Computed values

ZnIn4Sb4S [R3m]
functional: PBEsol
cell volume (hexagonal axes, 30 atoms): 954.3 Å³

Mg2Zr2Zn [I4/mmm]
functional: WC
unit cell volume: 200.3 Å³
number of formula units Z: 2
volume per atom: 20.03 Å³

ScGaO2Se [P4mm]
functional: SevenNet-0 (machine-learned potential)
cell volume V: 79.25 Å³
number of atoms in the cell: 5

Li3NiIr5Zn [Amm2]
functional: r2SCAN
cell volume V: 261.2 Å³
number of formula units Z: 2
volume per atom: 13.06 Å³